First-principles data

Crystal & Space group & System & Functional & Remark & Result \\
\hline
βII-lithium manganese orthosilicate & - & - & r²SCAN+U & - & bulk modulus 95 GPa \\
rhombohedral Ga$_{2}$(CN$_{2}$)$_{3}$ & R$\bar{3}$c & (10$\bar{1}$0) surface & DFT-r2SCAN & - & surface energy 0.5 J/m² \\
triclinic C$_{17}$H$_{16}$N$_{4}$O$_{2}$ & P$\bar{1}$ & - & r²SCAN+rVV10 & - & energy of formation -0.1 eV per atom \\
amorphous As$_{5}$Ge$_{10}$Te$_{85}$ & - & - & r²SCAN+rVV10 & a learned potential made the glass; this method failed its lab check; its conductivities tend to be low & Allen-Feldman thermal conductivity (600 K) 0.126 W/(m K) \\
orthorhombic vanadium monosulfide (VS) & Cmcm & XPS S 2p signal, reference: 2H-TaS2, in space group 194 & DFT-r2SCAN & - & binding energy from the valence band top 162.21 eV; binding energy shift 1.40 eV; initial state part of the shift 0.83 eV; screening part of the shift 0.56 eV \\
monoclinic BaCr$_{4}$S$_{7}$ & P2$_{1}$/c & - & DFT-r2SCAN & - & distance to the next valence band of its spin 0.00 eV \\
monoclinic Ba$_{2}$Nb$_{2}$O$_{7}$ & C2/m & p-type carriers & r²SCAN + SOC & - & Seebeck coefficient at 900 K (doping 1e+18 per cm³) 822 μV/K; Seebeck coefficient at 900 K (doping 1e+19 per cm³) 624 μV/K; Seebeck coefficient at 900 K (doping 1e+20 per cm³) 426 μV/K; Seebeck coefficient at 900 K (doping 1e+21 per cm³) 230 μV/K \\
Sr2Mg17 & P63/mmc & - & DFT-r2SCAN & - & colour CIELAB (L*) 93; colour CIELAB (a*) 0.00; colour CIELAB (b*) -1; colour CIELAB (C*) 1 \\
CoSi3P3 & P21 & - & r²SCAN+rVV10 & - & bulk modulus 130 GPa \\
normal spinel Mg2TiO4 & Fd-3m & - & r²SCAN with HSE06 band edges & only lower bounds & p type limit above valence band 1.95 eV; n type limit below conduction band 0.54 eV \\
Ca2Zn2Al & Immm & - & DFT-r2SCAN & - & mean Bader charge (Ca) 1.32 e; mean Bader charge (Zn) -1.17 e; mean Bader charge (Al) -0.30 e \\
tetragonal NaAgGaBO$_{4}$ & I$\bar{4}$ & - & DFT-PBEsol & - & volume 11 Å³ per atom \\